Calculated properties

BiTlTe2 in P63/mmc
functional: r2SCAN, of the electrons alone, at long wavelengths
birefringence Δn: 0.046
refractive index (RI): 4.564

Na3CaFe2(PO4)3 in C2/m
functional: HSE06, on the structure from r2SCAN+U, of the electrons alone, at long wavelengths
birefringence Δn: 0.030
refractive index (RI): 1.656

CaTi2O5 in Pbam
functional: r2SCANh, of the electrons alone, at long wavelengths
birefringence Δn: 0.240
refractive index (RI): 2.140

SnMg2GeN4 in Pmn21
functional: r2SCAN, of the electrons alone, at long wavelengths
birefringence Δn: 0.154
refractive index (RI): 2.263

NbBa3O6 in P1
functional: HSE06, on the structure from r2SCAN, of the electrons alone, at long wavelengths
birefringence Δn: 0.300
refractive index (RI): 2.043

CdSb-type ZnAs
functional: r2SCAN, of the electrons alone, at long wavelengths
birefringence Δn: 0.362
refractive index (RI): 4.060

BaCdSiS4 in Ama2
functional: r2SCAN, of the electrons alone, at long wavelengths
birefringence Δn: 0.165
refractive index (RI): 2.141

ScAsO4 in I41/a
functional: r2SCAN, of the electrons alone, at long wavelengths
birefringence Δn: 0.068
refractive index (RI): 2.059

Si6AsH3 in Cmc21
functional: HSEsol, of the electrons alone, at long wavelengths
birefringence Δn: 0.042
refractive index (RI): 2.965

GaAgSiO4 in R3c
functional: r2SCAN, of the electrons alone, at long wavelengths
birefringence Δn: 0.046
refractive index (RI): 1.549